DFT (r2SCAN) gives CrRh2Ir5 (I4/mmm) an energy above the hull (EAH) of 11 meV per atom, a crystal binding energy relative to isolated atoms of 6.38 eV/atom, an electronic DOS g(EF) of 0.90 per eV per atom, a Sommerfeld constant without mass enhancement of 16.96 mJ/(mol K²), a calculated density of 18.24 g/cc and a DFT+SOC formation energy of -0.134 eV/atom.